First-principles data

Cu5W (space group No. 189) was studied in DFT-r2SCAN, where its cell volume V (6 atoms) equals 73.74 Å³. Within DFT-r2SCAN, In2YN3 (space group No. 31) is found to have a volume of the unit cell (Z = 6) of 554.8 Å³.